First-principles data

With r²SCAN, we obtain for orthorhombic NaCa$_{4}$(BO$_{3}$)$_{3}$ [Ama2] a linear pressure coefficient of E$_{g}$ of 65.4 meV/GPa, a computed ∂E$_{g}$/∂(ln V) of -6.29 eV, a computed logarithmic volume derivative of the minimum direct bandgap of -6.28 eV and a bulk modulus under hydrostatic loading of 96.2 GPa. Calculations on Am2O2Se [P-3m1] with r²SCAN yield a heat of formation of -2.86 eV per atom. Calculations on La8Ir3PdAu4 [R-3m] with r²SCAN yield a cell volume per atom of 28.1 Å^3/atom. Calculations on GaAlAsN [P3m1] with r²SCAN (remark: without LO-TO splitting) yield a highest phonon wavenumber at q = 0 (without LO–TO splitting) of 679 cm⁻¹. Calculations on trigonal ordered Hf$_{0.75}$Ti$_{0.25}$P [P3m1] with r²SCAN yield an absorptive part of the interband relative permittivity at 0.5 eV of 49, an absorptive part of the interband relative permittivity at 0.75 eV of 42, an absorptive part of the interband relative permittivity at 1 eV of 35, an absorptive part of the interband relative permittivity at 1.25 eV of 30, an absorptive part of the interband relative permittivity at 1.5 eV of 25 and an absorptive part of the interband relative permittivity at 2 eV of 19. Calculations on FeAs2O6 [C2/m] (at 600 K) with r²SCAN+U yield a percentage ratio of third-order to harmonic forces under classical thermal sampling of 15, a percentage of the inverse lifetime of heat-carrying phonons due to four-phonon collisions of 8 and a percentage contribution of tunneling to thermal conductivity of 5. With r²SCAN, we obtain for a tetragonal bismuth oxytelluride(103) slab [I4/mmm] (terminated by O over Bi) a surface energy of 0.44 J/m^2. With r²SCAN+U+rVV10, we obtain for CsTlMoBr6 [P-31c] a spontaneous magnetization of 0.065 T.